Simulation summary

Ir$_{2}$Zn$_{2}$B in Cmcm by r2SCAN → number of electrons in occupied 5d states per Ir atom 8.2, barycentre of the filled part of the Ir 5d band referenced to the Fermi energy -3.39 eV, number of electrons in occupied 3d states per Zn atom 10, barycentre of the filled part of the Zn 3d band referenced to the Fermi energy -7.33 eV, number of electrons in occupied 2p states per B atom 2.6, barycentre of the filled part of the B 2p band referenced to the Fermi energy -5.39 eV